rhombohedral SrTe2O6 (space group No. 146)
functional: rVV10
cell volume (hexagonal axes, 27 atoms): 422.0 Å³

orthorhombic Ni9PtFeMn (space group No. 38)
functional: PBEsol
volume of the unit cell (24 atoms): 265.4 Å³
volume per atom: 11.06 Å³